DFT results

DFT (r2SCAN) run on AgSiF6 (P-1), for T = 600 K finished: median group velocity of heat-carrying phonons along the direction of lowest thermal conductivity = 2.0 km/s, median lifetime of heat-carrying phonons along the direction of lowest thermal conductivity = 1.9 ps
r2SCAN+rVV10 run on GeSb4Se7 (P-3m1) finished: ρ_calc = 5.85 g/cm^3, E_hull (compound itself excluded from the hull) = 25 meV atom⁻¹, cohesive energy = 3.10 eV atom⁻¹
DFT (r2SCAN) run on Zr3B2 (P4/mbm) finished: volume per atom = 15 Å^3/atom
r2SCAN+rVV10 run on Er2LaNa3Te6 (C2/m) (remark: 4f levels left out) finished: energy above the convex hull = 6 meV atom⁻¹, ρ_calc = 5.71 g/cm^3, DFT+SOC formation energy = -1.563 eV atom⁻¹
DFT (r2SCAN) run on Ba3B6O11F2 (P21) finished: elastic constant C11 = 150 GPa, elastic constant C12 = 47.6 GPa, elastic constant C13 = 72.1 GPa, elastic constant C22 = 207 GPa, elastic constant C23 = 78.2 GPa, elastic constant C33 = 112 GPa
PET-MAD-S 1.6 (machine-learned potential) run on InPd (Cmcm) finished: compression modulus = 104 GPa
DFT (r2SCAN) run on HfRh0.233Co0.767 (Pm-3m), random alloy finished: mixing enthalpy ΔH_mix = -1.6 meV atom⁻¹, ΔH_mix/[x(1 − x)] = -0.018 eV per shared site, total spin moment per atom = 0.47 μ_B/atom, ρ_calc = 12.63 g/cm^3, excess volume over the linear Vegard interpolation between end members = 0.4 %
DFT (r2SCAN) run on Sr3LaAl2Ta2O12 (Pn-3m), (111) surface finished: surface energy σ = 1.1 J m-2
MACE-MPA-0+D3(BJ) (machine-learned potential) run on NbTaAl2O8 (P2) finished: compression modulus = 196 GPa
hybrid DFT (HSE06) run on ordered Cd0.25Zn0.75S (P-43m) finished: net magnetic moment μ = 0.0 μ_B/atom
r2SCANh run on pyrochlore Lu2V2O7 (Fd-3m) finished: theoretical smallest direct band-gap energy Eg,dir = 1.56 eV, ρ_calc = 7.77 g/cm^3, E_hull (compound itself excluded from the hull) = 39 meV atom⁻¹
HSE06+SOC run on Mg8ZnN6 (P63/mcm), electrons finished: thermopower at 900 K for a doping level of 1e+18 cm⁻³ = -434 μV/K, thermopower at 900 K for a doping level of 1e+19 cm⁻³ = -242 μV/K, thermopower at 900 K for a doping level of 1e+20 cm⁻³ = -89 μV/K
hybrid DFT (HSE06) run on A15 AuTa3, +0.5% [001] uniaxial strain finished: lowest zone-centre optic mode frequency (negative when imaginary) = 77.34 cm-1
r2SCAN+rVV10 run on C20H20F6O4PS8 (P-1) finished: visible light transmittance of a 10 nm film = 95 %, hyperbolic bandwidth = 0.41 eV, average imaginary part of the interband relative permittivity (800–2500 nm) = 0.81
DFT (r2SCAN) run on melt-quenched amorphous Hf18.18La18.18O63.64, Pb_Hf center, avg. over sites (remark: the same calculation in HSE06 failed its lab check; a learned potential made the glass) finished: E(+1/0) - E_VBM = 0.08 eV, acceptor ionization energy (0/−1) = 1.97 eV, E(−1/−2) - E_VBM = 1.01 eV, E(0/−2) - E_VBM = 1.49 eV
DFT (r2SCAN) run on NiHf5Sb3 (P63/mcm) finished: Sb quadrupolar coupling constant CQ (absolute value) = 53.4 MHz, maximum antimony nuclear quadrupole resonance (NQR) frequency = 14.5 MHz